DFT results

Formula & Symmetry & Method & Remark & Formation energy referenced to the C2/m phases of Ba2La2O2S3 and Ba2La2O2Se3 [meV/atom] \\
\hline
Ba2La2O2Se2S & No. 12 & r²SCAN+D3(BJ)-ATM & doubtful: it includes the strain energy of another functional's geometry & -15.59 \\